{"formula": "hexagonal Sc3Ir2PdAl3", "sg": "P-62m", "xc": "r2SCAN", "orbital-resolved DOS at EF for Sc 3d (eV⁻¹ per Sc atom)": 0.77, "orbital-resolved DOS at EF for Ir 5d (eV⁻¹ per Ir atom)": 0.39, "orbital-resolved DOS at EF for Pd 4d (eV⁻¹ per Pd atom)": 0.15, "orbital-resolved DOS at EF for Al 3p (eV⁻¹ per Al atom)": 0.45}
{"formula": "triclinic ordered Hf0.25Zr0.75O2", "sg": "P-1", "xc": "r²SCAN+rVV10", "bulk modulus B [GPa]": 176}
{"formula": "orthorhombic Ga3Al2P3S3", "sg": "Pmm2", "case": "substitutional Si on the Ga site, 1a (0, 0, 0)", "xc": "r²SCAN with HSE06 band edges", "remark": "further charges may be stable", "(+/-) transition level above the valence band [eV]": 2.50, "(+/-) transition level below the conduction band [eV]": 0.17}
{"formula": "Cd0.1875Mg0.8125S0.6875Te0.3125/Mg0.5625Hg0.4375Se heterojunction, coherently strained to (001)-oriented Hg0.625Cd0.375S", "xc": "HSE06 + spin-orbit coupling", "electron barrier from Cd0.1875Mg0.8125S0.6875Te0.3125 into Mg0.5625Hg0.4375Se [eV]": -1.10, "hole barrier from Cd0.1875Mg0.8125S0.6875Te0.3125 into Mg0.5625Hg0.4375Se [eV]": 0.122, "theoretical band gap Eg of Cd0.1875Mg0.8125S0.6875Te0.3125 [eV]": 2.51, "theoretical band gap Eg of Mg0.5625Hg0.4375Se [eV]": 1.54}
{"formula": "(001)-oriented monoclinic NiPt surface", "sg": "C2/m", "case": "Ni-terminated, with Pt beneath", "xc": "r2SCAN", "vacuum work function [eV]": 4.66}
{"formula": "orthorhombic Ni14PtGe", "sg": "Amm2", "xc": "r2SCAN", "net magnetization [T]": 0.63, "spin polarization of the density of states at the Fermi level [%]": -71}
{"formula": "tetragonal CePdAl3", "sg": "I4mm", "xc": "r2SCAN", "closest Pd–Al contact distance [angstrom]": 2.45, "closest Ce–Al contact distance [angstrom]": 3.19}
{"formula": "Mg3Pt2Au", "sg": "P4/mmm", "xc": "r2SCAN", "DOS within ~0.2 eV of EF [states/eV per atom]": 0.230}
{"formula": "SrCaPd2Ga2", "sg": "P-3m1", "xc": "r2SCAN", "lowest zone-center optical phonon frequency (negative if imaginary) [cm^-1]": 69.12}
{"formula": "hexagonal Zr3NiRu2Ga3", "sg": "P-62m", "xc": "r2SCAN", "mean imaginary part of the interband dielectric function from 800 to 2500 nm": 37}
{"formula": "Ag3Cu3P2S8", "sg": "P1", "xc": "r2SCAN", "second-order elastic constant C11 [GPa]": 127, "second-order elastic constant C12 [GPa]": 49.5, "second-order elastic constant C13 [GPa]": 53.1, "second-order elastic constant C22 [GPa]": 98.1, "second-order elastic constant C23 [GPa]": 57.8, "second-order elastic constant C33 [GPa]": 99.8}
{"formula": "(112)-oriented tetragonal Ti2Pt2GaBi surface", "sg": "I-42d", "case": "Ti-terminated, with Ti and Pt beneath, from the bulk band edges", "xc": "HSE06", "E_vac − E_VBM [eV]": 4.18}
{"formula": "monoclinic Cu2Mn3O8", "sg": "C2/m", "xc": "r²SCAN+U and HSE06", "static relative permittivity": 13.4}
{"formula": "orthorhombic SrGe2", "sg": "Pnma", "xc": "r2SCAN", "remark": "without LO-TO splitting", "highest phonon wavenumber at q = 0 (without LO–TO splitting) [cm^-1]": 290}
{"formula": "rhombohedral ZrNb2C2", "sg": "R-3m", "case": "spin-orbit: if heavy", "xc": "r2SCAN", "logarithmic average phonon frequency ω_log in r2SCAN, including any spin-orbit correction [meV]": 32.2, "λ⟨ω²⟩ (r2SCAN, with any SOC correction) [meV²]": 500, "thermodynamic critical magnetic field at 0 K [mT]": 0}
{"formula": "tetragonal SrZnAs2", "sg": "I4/mmm", "xc": "r2SCAN", "450 nm reflectance [%]": 29, "550 nm reflectance [%]": 21, "633 nm reflectance [%]": 29, "650 nm reflectance [%]": 35}